Calculated properties

Task: estimate the r2SCAN result for LiClO4 (Pnma).
Answer: theoretical density 2.50 g/cm3, energy relative to competing phases 63 meV per atom and E_coh per atom 3.02 eV/atom
In the lab, it shows a density of 2.43 g/cm³ (given as specific gravity).

Q: What does r2SCAN+rVV10 give for Ta3WSe4S4 (R3m)?
A: The theoretical density is 7.87 g/cm3, the energy relative to competing phases is 17 meV per atom, the E_coh per atom is 5.69 eV/atom and the total density of states (TDOS) at EF is 0.52 per eV per atom.

Q: What does PBE give for ScGa2AlN4 (P-42m)?
A: The ε(0) is 11.3.

Task: estimate the r2SCAN result for Ti2Mo3S10 (P3m1).
Answer: width of the photon-energy interval showing hyperbolic behaviour 0.00 eV, absolute reflectance anisotropy between polarizations at 633 nm 7 points and redness minus yellowness (a* − b*) 12

Q: What does r2SCAN+U give for Li2FeAlO4 (C2221)?
A: The theoretical density is 3.03 g/cm3.

Task: estimate the PBE result for SrSnS3 (P63mc).
Answer: lowest zone-center optical phonon frequency (negative if imaginary) -127.3 cm⁻¹

Task: estimate the r2SCAN+rVV10 result for BiCO2I3 (R32).
Answer: theoretical density 4.71 g/cm3, energy relative to competing phases 149 meV per atom and E_coh per atom 3.64 eV/atom

Task: estimate the r2SCAN+rVV10 result for Lu(OH)3 (P63).
Answer: total magnetic moment per atom 0.00 μB per atom